Task: estimate the r²SCAN with HSE06 band edges result for F on O's site in Ca5Ge3O11 in P-1 (site 2i at 0.29 0.99 0.1).
Answer: zero-phonon line (ZPL) for hole capture at q = -1 3.23 eV, lattice relaxation energy for hole capture by the -1 charge state 1.57 eV, mean energy of the phonons coupled to hole capture by a centre of charge -1 50 meV, lower bound on the electron–phonon coupling strength (Huang–Rhys S) for hole capture at defect charge -1 31.4, classical barrier ΔEb for non-radiative hole capture in the -1 charge state 0.44 eV and PL peak position for radiative hole capture by the -1 charge state 1.66 eV

Q: What does r²SCAN+U give for a random alloy of Mo0.25V0.75O2 in P42/mnm?
A: The formation energy is -2.35 eV per atom.

Task: estimate the r2SCAN result for orthorhombic SnPdHo in Pnma, No. 62.
Answer: ωp 3.9 eV, Fermi velocity vF (rms) 0.55 ×10⁶ m/s, density of states at the Fermi level for both spins 0.41 per eV per atom, electron-phonon interaction constant λel-ph 0.45, transport electron-phonon coupling constant 0.47 and energy below which phonons contribute 50% of the transport coupling constant λtr 9.3 meV

Q: What does r²SCAN+rVV10 give for monoclinic Pt₂IrLa₆Br₃ in C2/m, No. 12?
A: The D(EF) with spin-orbit interaction is 0.78 per eV per atom.

Q: What does r²SCAN+rVV10 give for Ce3Pt3Bi4 in I-43d (at 300 K) (remark: metallic, and in good metals electrons carry most of the heat; the lattice part leaves out scattering by electrons, so may be too high)?
A: The phononic part of the thermal conductivity is 1.5 W m-1 K-1, the lattice thermal conductivity κ_pure of isotopically pure material is 1.5 W m-1 K-1, the phonon thermal conductivity κph in grains of size 100 nm is 1.0 W m-1 K-1, the lattice thermal diffusivity is 0.93 mm²/s, the CV is 1.62 MJ/(m³ K) and the specific-heat-weighted anharmonic phonon linewidth in percent of frequency is 1.8.

Q: What does r2SCAN give for orthorhombic ordered Hf₀.₅Zr₀.₅Pd in Amm2, No. 38?
A: The V/N is 18.7 Å^3/atom.

Task: estimate the r²SCAN+U result for triclinic WSrF₆ in P1̄, No. 2.
Answer: B/G 1.82, speed of longitudinal sound waves 3.22 km/s, vt 1.82 km/s, Debye sound velocity vD 2.02 km/s, Debye temperature (ΘD) 241 K and amorphous limit of the lattice thermal conductivity 0.61 W m-1 K-1

Q: What does r²SCAN+rVV10 give for P6/mmm MgB2(0001) on I41/amd TiO2(112)?
A: The shortest distance across the interface is 1.45 Å and the interfacial dipole shift is 0.13 eV.

Task: estimate the G0W0+BSE result for tetragonal HfLaNaO₄ in P4/nmm, No. 129 (remark: doubtful).
Answer: EB of the lowest-lying direct exciton 0.911 eV and index of refraction at 589 nm (excitons included) 1.908

Q: What does HSEsol give for tetragonal BeB₂S₄ in I4̄, No. 82?
A: The V/N is 13.7 Å^3/atom.

Q: What does rev-vdW-DF2 give for ZnTe in P-3m1?
A: The hole effective mass (harmonic mean over directions) is 0.273 m₀, the VRH shear modulus G is 13.41 GPa, the Hill Young's modulus EH is 33.99 GPa, the elastic stiffness c11 is 70.70 GPa and the elastic stiffness c12 is 22.46 GPa.
As measured, ZnTe (F-43m) has a shear modulus of 23 GPa (polycrystal, 298 K) and a Young's modulus of 60 GPa (polycrystal, 298 K). As measured, ZnTe (phase not stated) has a hole mass of 0.6 m_e (300 K, zincblende and wurtzite not distinguished).

Task: estimate the r2SCAN result for orthorhombic Zn₂Cu₅Mg in Immm, No. 71.
Answer: imaginary part of the dielectric constant due to interband transitions at 3 eV 7.4 and imaginary part of the dielectric constant due to interband transitions at 5 eV 5.4